Task: estimate the r2SCAN result for SrYAgSeTe2 (Cmcm).
Answer: conventional cell volume (24 atoms) 698.4 Å³ and volume per atom 29.10 Å³

Task: estimate the PBEsol result for Y2C (diyttrium carbide) (#166).
Answer: volume of the unit cell (hexagonal axes) 200.7 Å³ and number of atoms in the cell 9